Calculated properties

TaVS5 [Cmmm]; r²SCAN; cell volume 884.7 Å³; number of formula units Z 4
Sn2Mg6Ge [Immm]; r²SCAN; cell volume 437.6 Å³; number of formula units Z 2